Simulation summary

We ran PBEsol on La4Pt2Pd2As3P in Pmm2 and found that its density is 9.122 g/cm³ and its mean distance to the nearest neighbour is 2.695 Å.